r2SCAN with spin–orbit coupling predicts that holes in the valence band of triclinic Ca₂Bi₂O₅ (space group P1̄) (remark: The holes are so heavy that they may hop rather than move in bands, which the calculation assumes) has a thermoelectric power (TEP) at 900 K with doping of 1e+18 per cubic centimetre of 758 μV/K, a thermoelectric power (TEP) at 900 K with doping of 1e+19 per cubic centimetre of 560 μV/K, a thermoelectric power (TEP) at 900 K with doping of 1e+20 per cubic centimetre of 361 μV/K and a thermoelectric power (TEP) at 900 K with doping of 1e+21 per cubic centimetre of 160 μV/K. r²SCAN gives Sc2MoAg (space group P4/mmm) a plasma frequency of 4.19 eV, an rms band velocity at the Fermi level of 3.95 ×10⁵ m/s, a ρ·λ of 11.9 ×10⁻¹⁶ Ω m², a lowest Drude plasma frequency of 3.96 eV, a maximum plasma energy ħω_p of 4.62 eV and an electrical resistivity times electron mean free path (ρ·λ) for transport along the best axis of 11.2 ×10⁻¹⁶ Ω m². r²SCAN gives La2Zr2O7 (space group C2/m) (at 600 K) a κ_ph of 2.6 W m⁻¹ K⁻¹, a lattice contribution to thermal conductivity in the isotopically pure limit of 2.6 W m⁻¹ K⁻¹, a lattice thermal conductivity at a grain size of 100 nm of 2.2 W m⁻¹ K⁻¹, a thermal diffusivity due to phonons of 1.2 mm²/s, a C_V/V of 2.14 MJ/(m³ K) and an anharmonic phonon linewidth as a percentage of phonon frequency (weighted by heat capacity) of 6.5. r²SCAN gives tetragonal Ni₆InTe₂ (space group I4mm) an electronic density of states at the Fermi level N(E_F) of 0.53 per eV per atom.